Zr₃Mn₈Si (P3m1, #156); DFT (PBEsol); cell volume (12 atoms): 156.7 Å³
RbYS₂ (P4/nmm, #129); r2SCAN+rVV10; unit cell volume (8 atoms): 215.3 Å³
LiCa₄P₃N₆ (Im-3m, #229); r2SCAN meta-GGA; volume of the conventional unit cell: 411.2 Å³; number of atoms in the cell: 28
Ga₃B₃As₄Bi₂ (P3m1, #156); SevenNet-l3i5 (machine-learned potential); unit cell volume (Z = 1): 248.0 Å³
Ag (Im-3m); DFT (PBEsol); volume of the unit cell: 33.44 Å³; number of atoms in the cell: 2
Y3RuIn3Ge2 (P-62m); r2SCAN meta-GGA; conventional cell volume (Z = 1): 199.0 Å³
LuAgTe₂ (P-3m1, #164); PET-OMAD-S (machine-learned potential); unit cell volume: 106.4 Å³; number of formula units Z: 1
FeNi (R-3m, #166); DFT (PBEsol); cell volume (hexagonal axes): 64.44 Å³; number of formula units Z: 3
IrB (Pnma, #62); DFT (PBEsol); volume of the unit cell: 88.86 Å³; number of formula units Z: 4; volume per atom: 11.11 Å³
YZn₃C (Cmcm, #63); r2SCAN meta-GGA; unit-cell volume: 312.8 Å³; number of formula units Z: 4
CsCl-type CoAl; DFT (PBE); volume of the conventional unit cell: 23.34 Å³; number of atoms in the cell: 2; volume per atom: 11.67 Å³
CdBeZn₂S₄ (P3m1, #156); TM (remark: doubtful: the cell isn't fully relaxed); volume of the conventional unit cell (Z = 1): 154.5 Å³; volume per atom: 19.31 Å³
CsBiF₄ (P2₁/c, #14); rev-vdW-DF2; unit cell volume: 434.9 Å³; number of formula units Z: 4
Pb₆ZnS₂Se₅ (R3m, #160); r2SCAN meta-GGA; volume of the conventional unit cell (hexagonal axes): 1453 Å³; number of atoms in the cell: 42; volume per atom: 34.60 Å³
Sr₃Ir₂Sn₂ (Pbcm, #57); r2SCAN meta-GGA; unit-cell volume: 755.2 Å³; number of atoms in the cell: 28; volume per atom: 26.97 Å³
NbTa₂ (P-3m1, #164); r2SCAN meta-GGA; unit-cell volume (3 atoms): 54.13 Å³